Computed values

When monoclinic Br5Rb3Tl2 (C2/m) is calculated with r2SCAN+rVV10, the hole mass along the b-axis is 1.8 m₀, the effective mass of holes at 2° to the c-axis is 7.1 m₀ and the mh at 2° to the (100) plane normal is 25 m₀. We ran r2SCAN+U on orthorhombic Mn2O6Pu (Pnnm) and found that its effective mass of holes in the a direction is 0.30 m₀, its hole mass along the b-axis is 1.3 m₀ and its m*h,∥c is 6.1 m₀. We ran DFT-r2SCAN on NaMgIrO4 (Imma) and found that its hole mass along the b-axis is 0.59 m₀ and its effective mass of holes in the a direction is 7.8 m₀. We ran r2SCAN+rVV10 on triclinic C14H9O10S2Yb (P-1) and found that its hole mass along the b-axis is 2.9 m₀. When monoclinic BiI3O9 (P21/c) is calculated with DFT-r2SCAN, the mh at 18° to the (100) plane normal is 1.9 m₀, the effective mass of holes at 18° to the c-axis is 4.4 m₀ and the hole mass along the b-axis is 8.6 m₀. When tetragonal Bi2La2O12Ti3 (I4/mmm) is calculated with DFT-r2SCAN, the hole effective mass in the ab plane is 1.4 m₀. We ran DFT-r2SCAN on monoclinic AlBa2H7 (C2/c) and found that its effective mass of holes at 11° to the c-axis is 1.3 m₀, its hole mass along the b-axis is 1.4 m₀ and its mh at 11° to the (100) plane normal is 5.9 m₀. When tetragonal Ag2RbSbSe4 (I-42m) is calculated with r2SCAN+rVV10, the hole effective mass in the ab plane is 0.41 m₀ and the m*h,∥c is 0.87 m₀. We ran DFT-r2SCAN on trigonal CrIrO6Sr (P312) and found that its hole effective mass in the ab plane is 3.1 m₀. We ran r2SCAN+U on GaHfMoO6 (P42nm) and found that its hole effective mass in the ab plane is 6.3 m₀ and its m*h,∥c is 5.5 m₀. We ran DFT-r2SCAN on trigonal CaNb2O6 (calcium metaniobate) (P-31m) and found that its hole effective mass in the ab plane is 3.5 m₀ and its m*h,∥c is 3.5 m₀. We ran r2SCAN+rVV10 on monoclinic BeBr4Tl2 (P21/m) and found that its mh at 20° to the (100) plane normal is 0.77 m₀, its hole effective mass at 8° from [10−1] is 1.9 m₀ and its hole mass along the b-axis is 3.7 m₀.